First-principles data

Within GW (G0W0@r²SCAN), Ta2SrBaO7 (Immm) is found to have a calculated VBM–CBM gap of 4.22 eV.